glassy Si0.62B0.28Al0.1O0.525N0.857 was studied in r2SCAN+rVV10 (remark: a learned potential made the glass), where its electronic dielectric constant equals 3.33 and its static dielectric constant (electronic + ionic) equals 6.59.
Within r2SCAN+rVV10, glassy Ge37Si18Se45 (remark: a learned potential made the glass) is found to have an electronic dielectric constant of 10.1 and a static dielectric constant (electronic + ionic) of 14.6.
Within r2SCAN+rVV10, amorphous Sn77Ge23 oxide (remark: a learned potential made the glass) is found to have an electronic dielectric constant of 4.13 and a static dielectric constant (electronic + ionic) of 14.2.
glassy Si0.9B0.1O1.807N0.095 was studied in r2SCAN+rVV10 (remark: a learned potential made the glass), where its electronic dielectric constant equals 2.23 and its static dielectric constant (electronic + ionic) equals 4.09.
glassy As49Se51 was studied in r2SCAN+rVV10 (remark: a learned potential made the glass), where its electronic dielectric constant equals 9.11 and its static dielectric constant (electronic + ionic) equals 14.2.